First-principles data

Formula; Symmetry; Theory; Fermi-level DOS projected onto Co 3d orbitals (per eV per Co atom); Fermi-level DOS projected onto Cu 3d orbitals (per eV per Cu atom); Fermi-level DOS projected onto Al 3p orbitals (per eV per Al atom)
CoCu14Al; Amm2; DFT (r2SCAN); 1.00; 0.095; 0.33